Calculated properties

## Sr2ZnPAs [P21/m, No. 11]
HSE06 hybrid DFT results
volume of the unit cell (Z = 2): 280.8 Å³
volume per atom: 28.08 Å³

## Hf5Fe3 [P4/mmm, No. 123]
r2SCAN meta-GGA results
volume of the unit cell: 139.6 Å³
number of formula units Z: 1

## defect chalcopyrite ZnIn2Te4
rev-vdW-DF2 results
volume of the unit cell (Z = 2): 484.6 Å³
volume per atom: 34.61 Å³

## Cl4O3 [P-1, No. 2]
r2SCAN+D4 results
volume of the unit cell (Z = 2): 297.9 Å³